At the r2SCAN level, orthorhombic HfAgZn2 (#63) shows an electronic density of states N(E_F) with SO coupling of 0.52 per eV per atom.
According to r2SCAN, orthorhombic SrAu (#63) has an electronic density of states N(E_F) with SO coupling of 0.66 per eV per atom.
According to r2SCAN, YbFe4Sb12 (Im-3) has an electronic density of states N(E_F) with SO coupling of 0.48 per eV per atom.
According to r2SCAN, orthorhombic Nb13Au3 (#38) has an electronic density of states N(E_F) with SO coupling of 0.75 per eV per atom.
According to r2SCAN, cubic Hf3PTe3 (#214) has an electronic density of states N(E_F) with SO coupling of 0.26 per eV per atom.
At the r2SCAN level, tetragonal CrMn2SnN (#123) shows an electronic density of states N(E_F) with SO coupling of 0.30 per eV per atom.
According to r2SCAN, orthorhombic CrNiPt3 (#63) has an electronic density of states N(E_F) with SO coupling of 0.89 per eV per atom and an E_coh with spin-orbit coupling of 4.96 eV atom⁻¹.
According to r2SCAN, monoclinic Ca2Ir2Zn3 (#12) has an electronic density of states N(E_F) with SO coupling of 0.45 per eV per atom and an E_coh with spin-orbit coupling of 3.47 eV atom⁻¹.
According to r2SCAN, MnFePt4Ga2 (P4/mmm) has an electronic density of states N(E_F) with SO coupling of 0.39 per eV per atom.
According to r2SCAN, tetragonal GdRuIrGe2 (#119) has an electronic density of states N(E_F) with SO coupling of 0.34 per eV per atom.
According to r2SCAN, Li2IrIn (F-43m) has an electronic density of states N(E_F) with SO coupling of 0.32 per eV per atom.
According to r2SCAN, rhombohedral CoRh2PtAl4 (#166) has an electronic density of states N(E_F) with SO coupling of 0.21 per eV per atom and an E_coh with spin-orbit coupling of 5.28 eV atom⁻¹.
According to r2SCAN, orthorhombic Sr3Ag3Au8 (#71) has an electronic density of states N(E_F) with SO coupling of 0.28 per eV per atom.
According to r2SCAN+rVV10, orthorhombic Ba2BiMgSe5 (#36) has an electronic density of states N(E_F) with SO coupling of 0.59 per eV per atom.
According to r2SCAN, orthorhombic Th2Ru2Tl (#65) has an electronic density of states N(E_F) with SO coupling of 0.73 per eV per atom.
At the r2SCAN level, Sc2VAuN (P4/mmm) shows an electronic density of states N(E_F) with SO coupling of 0.41 per eV per atom.